Within r2SCAN+rVV10, TlCaLaBr6 [P-31c] is found to have a highest ν<sub>NQR</sub>(La) of 1.65 MHz, a Br-site V<sub>zz</sub> of -7.21 ×10²¹ V/m², a bromine electric field gradient (EFG) asymmetry parameter of 0.40, a Br NQCC (absolute value) of 53.8 MHz and a highest ν<sub>NQR</sub>(Br) of 27.6 MHz. Within DFT (r2SCAN), cubic Rb<sub>2</sub>LiCuCl<sub>6</sub> [Fm-3m] is found to have a highest ν<sub>NQR</sub>(Cl) of 18.6 MHz.